DFT results

Calculations on Ba6Tl5 (Immm) with r²SCAN yield an energy above the hull (EAH) of 13 meV per atom, a cohesive energy per atom of 2.54 eV per atom, a density of states at the Fermi level of 0.43 per eV per atom, a γ_band of 11.0 mJ/(mol K²), a D_calc of 6.60 g/cm^3 and a formation energy with SOC of -0.536 eV per atom.
Calculations on Ge2HfTi (P2/m) with PBEsol+DMFT yield a Sommerfeld parameter γ of 5.072 mJ/(mol K²).